ThOHBr [R-3m] by r2SCAN+D4 -> cell volume (hexagonal axes) 434.5 Å³, number of atoms in the cell 24
antifluorite K2Se by PET-OMAD-S+D3(BJ) (machine-learned potential) -> cell volume (Z = 4) 414.4 Å³
Be [P63/mmc] by SevenNet-l3i5 (machine-learned potential) -> volume of the conventional unit cell (2 atoms) 15.89 Å³
SnSeTe [P3m1] by PBE+D3(BJ) -> unit cell volume 81.40 Å³, number of formula units Z 1, volume per atom 27.13 Å³
GdAt3 [R-3] by r2SCAN+rVV10 -> unit cell volume (hexagonal axes) 1097 Å³, number of atoms in the cell 24
TaV6Ge6 [P6/mmm] by DFT-r2SCAN -> unit cell volume (Z = 1) 192.0 Å³
Ca2RhSi [P21/m] by DFT-r2SCAN -> volume of the conventional unit cell 199.8 Å³, number of formula units Z 2
BaSr2CaO4 [Cmmm] by DFT-PBEsol -> conventional cell volume 269.7 Å³, number of atoms in the cell 16, volume per atom 16.86 Å³
(NO)(IF5)(NO3) [P-1] by r2SCAN+rVV10 -> unit cell volume 315.6 Å³, number of formula units Z 2, volume per atom 13.15 Å³
Fe2NiRhSbAs7 [P1] by DFT-r2SCAN -> cell volume 199.9 Å³, number of formula units Z 1
Ir3Pt [P4/mmm] by HISS -> conventional cell volume 56.42 Å³, number of atoms in the cell 4
BaTaP2 [R-3m] by DFT-r2SCAN -> unit cell volume (hexagonal axes, 12 atoms) 268.9 Å³
La3GaO [Pm-3m] by r2SCAN+rVV10 -> conventional cell volume 124.0 Å³, number of formula units Z 1
Th2Si(P2O7)3 [P63/m] by DFT-r2SCAN -> volume of the conventional unit cell 914.4 Å³, number of atoms in the cell 60
GdRuCo3B [P6/mmm] by PBE+U -> cell volume 155.2 Å³, number of atoms in the cell 12
MgZnNBr [R3m] by RPBE+D3 -> cell volume V (hexagonal axes) 188.5 Å³, number of atoms in the cell 12